First-principles data

| crystal | space group | theory | result |
|---|---|---|---|
| ScZr2Ni4Ge4 | #71 | r²SCAN | unscreened plasma energy of free electrons 2.30 eV; least unscreened plasma energy over polarisations 1.55 eV; lowest plasmon 17.26 eV; sunlight absorbed by an opaque piece 49 %; daylight through a 10 nm film 23 %; width of hyperbolic range 0.00 eV |
| AgPd3S4 | #84 | r²SCAN | unscreened plasma energy of free electrons 1.57 eV; least unscreened plasma energy over polarisations 1.45 eV; lowest plasmon 19.61 eV; sunlight absorbed by an opaque piece 59 %; daylight through a 10 nm film 32 %; width of hyperbolic range 0.00 eV |
| Mo2NiRh | #59 | r²SCAN | unscreened plasma energy of free electrons 5.18 eV; least unscreened plasma energy over polarisations 4.47 eV; lowest plasmon 10.97 eV; sunlight absorbed by an opaque piece 34 %; daylight through a 10 nm film 11 %; width of hyperbolic range 0.00 eV |
| Ba2Pt2Al | #166 | r²SCAN+rVV10 | unscreened plasma energy of free electrons 3.43 eV; least unscreened plasma energy over polarisations 1.83 eV; lowest plasmon 7.27 eV; plasmonic quality −ε1/ε2 at 633 nm 0.14; sunlight absorbed by an opaque piece 47 %; daylight through a 10 nm film 42 % |